We ran r²SCAN+U on orthorhombic TlNpSbO6 in Imma and found that its distance to the convex hull is 43 meV atom⁻¹ and its density is 7.15 g cm⁻³.
When Ti4V2O9 in Cc is calculated with r²SCAN+U, the distance to the convex hull is 9 meV atom⁻¹ and the density is 4.58 g cm⁻³.
When TlAtBr4 in C2/c is calculated with r²SCAN+rVV10, the distance to the convex hull is 52 meV atom⁻¹, the density is 4.96 g cm⁻³ and the DFT+SOC formation energy is -0.398 eV/atom.
We ran r²SCAN+rVV10 on hexagonal Ba3Ca3As2P4 in P-62m and found that its distance to the convex hull is 35 meV atom⁻¹, its cohesive energy is 4.06 eV/atom and its density is 3.82 g cm⁻³.
We ran r2SCAN on BiGeF7 in P21 and found that its distance to the convex hull is 0.0 meV atom⁻¹, its cohesive energy is 4.01 eV/atom, its density is 5.44 g cm⁻³ and its DFT+SOC formation energy is -2.569 eV/atom.
We ran r2SCAN on orthorhombic LiScTeS4 in Imma and found that its distance to the convex hull is 42 meV atom⁻¹, its cohesive energy is 3.93 eV/atom, its density is 3.26 g cm⁻³ and its DFT+SOC formation energy is -1.108 eV/atom.
When rhombohedral MgZnTeSe in R3m is calculated with r²SCAN+rVV10, the distance to the convex hull is 38 meV atom⁻¹, the cohesive energy is 3.14 eV/atom, the density is 4.51 g cm⁻³ and the DFT+SOC formation energy is -0.960 eV/atom.
We ran r2SCAN on cubic calcium silicofluoride in Fm-3m and found that its distance to the convex hull is 0.0 meV atom⁻¹, its cohesive energy is 5.27 eV/atom and its density is 2.49 g cm⁻³. As measured, CaSiF6 (phase not stated) has a density of 2.662 g/cm³ (290.7 K).
We ran r2SCAN on tetragonal Sr5Au2O8 in I4/mmm and found that its distance to the convex hull is 0.0 meV atom⁻¹, its cohesive energy is 4.77 eV/atom, its density is 7.07 g cm⁻³ and its DFT+SOC formation energy is -2.213 eV/atom.
When Ag2PSe3 in P212121 is calculated with r2SCAN, the distance to the convex hull is 0.0 meV atom⁻¹, the cohesive energy is 2.96 eV/atom and the density is 5.79 g cm⁻³.
When CsMn2SbCl8 in R32 is calculated with r²SCAN+U+rVV10, the distance to the convex hull is 134 meV atom⁻¹, the density is 3.16 g cm⁻³ and the DFT+SOC formation energy is -1.435 eV/atom.
We ran r2SCAN on triclinic K4(O2)F6 in P-1 and found that its distance to the convex hull is 72 meV atom⁻¹, its cohesive energy is 3.13 eV/atom and its density is 2.17 g cm⁻³.
When tetragonal Ba3SrGa in P42/mnm is calculated with r2SCAN, the distance to the convex hull is 37 meV atom⁻¹, the cohesive energy is 2.33 eV/atom and the density is 3.73 g cm⁻³.
We ran r2SCAN on orthorhombic Sr5Hf3F22 in P21212 and found that its distance to the convex hull is 0.0 meV atom⁻¹, its cohesive energy is 5.79 eV/atom, its density is 5.75 g cm⁻³ and its DFT+SOC formation energy is -4.204 eV/atom.
When Dy2VO5 in P21/c is calculated with r²SCAN+U (remark: 4f levels left out), the distance to the convex hull is 41 meV atom⁻¹, the density is 7.05 g cm⁻³ and the non-4f contribution to the total magnetic moment is 0.00 μB per formula unit.
When RbSeS4 in P-1 is calculated with r²SCAN+rVV10, the distance to the convex hull is 53 meV atom⁻¹, the cohesive energy is 3.02 eV/atom and the density is 2.91 g cm⁻³.
When monoclinic BaLa4Cr4TiO15 in C2/c is calculated with r²SCAN+U, the distance to the convex hull is 12 meV atom⁻¹ and the density is 6.61 g cm⁻³.
When orthorhombic BaZn2Si2O7 in Cmcm is calculated with r2SCAN, the distance to the convex hull is 0.0 meV atom⁻¹, the cohesive energy is 5.53 eV/atom and the density is 4.31 g cm⁻³.
When monoclinic GeH3SCl3 in Cm is calculated with r²SCAN+rVV10, the distance to the convex hull is 26 meV atom⁻¹, the cohesive energy is 2.85 eV/atom and the density is 2.26 g cm⁻³.
When cubic Fr2NpCl6 in Fm-3m is calculated with r²SCAN+U, the distance to the convex hull is 0.0 meV atom⁻¹ and the density is 4.67 g cm⁻³.
When monoclinic KBr2Cl in Cm is calculated with r²SCAN+rVV10, the distance to the convex hull is 49 meV atom⁻¹, the cohesive energy is 2.41 eV/atom and the density is 3.07 g cm⁻³.
We ran r²SCAN+U+rVV10 on monoclinic NaMnBr4 in C2/c and found that its distance to the convex hull is 60 meV atom⁻¹ and its density is 3.96 g cm⁻³.
We ran r²SCAN+rVV10 on tetragonal Fe4Te3S in P4mm and found that its distance to the convex hull is 3 meV atom⁻¹, its cohesive energy is 3.99 eV/atom, its density is 5.68 g cm⁻³ and its DFT+SOC formation energy is -0.200 eV/atom.
We ran r²SCAN+rVV10 on Cs2RbEuCl6 in R-3m and found that its distance to the convex hull is 44 meV atom⁻¹, its cohesive energy is 3.62 eV/atom and its density is 3.12 g cm⁻³.